First-principles data

Compound, Space group, Method, Energy above hull [meV/atom], Cohesive energy [eV/atom], States at Fermi level [per eV per atom], Unenhanced Sommerfeld coefficient [mJ/(mol K²)], Density [g/cm³], Formation energy with spin-orbit coupling [eV/atom]
Sc-Pt compound Sc5Pt2, "Ibam, No. 72", DFT-r2SCAN, 25, 5.37, 0.93, 15.40, 7.12, -0.876